We ran hybrid DFT (HSE06) on a substitutional arsenic impurity at the zirconium site (As_Zr) in ordered Hf0.5Zr0.5O2 [No. 65] and found that its E(+1/−1) - E_VBM is 2.70 eV and its E_CBM - E(+1/−1) is 2.61 eV.